Calculated properties

| Formula | Symmetry | Theory | Result |
|---|---|---|---|
| Cu2AlS3 | Cm | HSE06 | calculated band-gap energy 0.00 eV |
| PbSe6Br2 | #12 | r2SCAN+rVV10 | electron affinity (EA) of a single layer 4.34 eV; single-layer thickness (outermost atoms, center to center) 4.15 Å; bulk layer spacing d 6.73 Å; shortest distance between atoms in adjacent layers 3.61 Å |
| Sc3Ag2In3 | #189 | r2SCAN | average net Bader charge per Sc atom 1.51 e; average net Bader charge per Ag atom -1.34 e; average net Bader charge per In atom -0.62 e |
| RhIrCuGe | #216 | r2SCAN | average volume per atom 13.2 Å³ per atom |